BaZnO2 (space group Cmcm, #63) by DFT (r2SCAN) → unit-cell volume 247.8 Å³, number of atoms in the cell 16
Ru2NbVN4 (space group Cm) by PET-OMAD-S (machine-learned potential) → unit-cell volume (16 atoms) 155.5 Å³
Pt7Au2 (space group P-31m, #162) by PET-OMAD-S (machine-learned potential) → unit-cell volume 138.7 Å³, number of atoms in the cell 9
HfTiO4 (space group C2) by PET-OMat-S (machine-learned potential) → unit-cell volume (12 atoms) 156.1 Å³
NaZn2GaO4 (space group I-42m, #121) by DFT-PBEsol → unit-cell volume (16 atoms) 196.9 Å³
α-LiAlO2 (space group R-3m) by DFT (r2SCAN) → unit-cell volume (hexagonal axes, Z = 3) 95.88 Å³
Li2SrV2O7 (space group I4/mmm) by DFT (r2SCAN) → unit-cell volume (Z = 2) 242.6 Å³, volume per atom 10.11 Å³
Zr3TiO8 (space group P-4m2, #115) by DFT-PBEsol → unit-cell volume 129.1 Å³, number of formula units Z 1
Co3PtNi2 (space group P2/m, #10) by DFT (r2SCAN) → unit-cell volume 70.00 Å³, number of formula units Z 1, volume per atom 11.67 Å³
Li2MgGeSe4 (space group I-4, #82) by r²SCAN+SOC → unit-cell volume (16 atoms) 390.8 Å³, volume per atom 24.42 Å³
rutile SnO2 (space group P42/mnm) by DFT (r2SCAN) → unit-cell volume 72.49 Å³, number of formula units Z 2
LaMg2TaN4 (space group I-42m, #121) by DFT (r2SCAN) → unit-cell volume (16 atoms) 223.5 Å³
Mn7Co (space group Im-3m, #229) by DFT-PBE (remark: doubtful) → unit-cell volume (Z = 2) 185.4 Å³
MgIrNiGa (space group F-43m, #216) by PET-OMat-S (machine-learned potential) → unit-cell volume (Z = 4) 221.2 Å³, volume per atom 13.82 Å³
Nb7Mo (space group P4/mmm, #123) by hybrid DFT (HSE06) → unit-cell volume (Z = 1) 139.3 Å³
Pd3Au4 (space group C2/m, #12) by DFT (r2SCAN) → unit-cell volume 228.9 Å³, number of atoms in the cell 14
B8 AlP by DFT (r2SCAN) → unit-cell volume (Z = 2) 63.95 Å³
US2Cl2 (space group R-3m) by HSE06+D3(BJ) → unit-cell volume (hexagonal axes) 394.1 Å³, number of atoms in the cell 15, volume per atom 26.27 Å³
Mn4NiRh2Pd (space group I4/mmm) by DFT (r2SCAN) → unit-cell volume 222.1 Å³, number of atoms in the cell 16
Ca3Be4(N3)2N4 (space group P4, #75) by DFT-PBE → unit-cell volume 208.9 Å³, number of formula units Z 1
ZrVSi4 (space group F222, #22) by DFT-PBEsol → unit-cell volume 346.3 Å³, number of formula units Z 4
NaIn2GaBr4 (space group P2/m, #10) by OFR2 → unit-cell volume 245.1 Å³, number of formula units Z 1
DyNi6Ga6 (space group P6/mmm, #191) by DFT-PBE → unit-cell volume 180.4 Å³, number of atoms in the cell 13
AlLuO3 (space group P3m1, #156) by SevenNet-l3i5+D3(BJ) (machine-learned potential) → unit-cell volume (5 atoms) 57.96 Å³, volume per atom 11.59 Å³